Computed values

Calculations on F6Li2Pb (P-31m, trigonal) with DFT (r2SCAN) yield a unit cell volume of 101.1 Å³ and a number of atoms in the cell of 9.
With DFT (r2SCAN), we obtain for BaCaMgP2 (P3m1) a unit cell volume (Z = 1) of 140.7 Å³.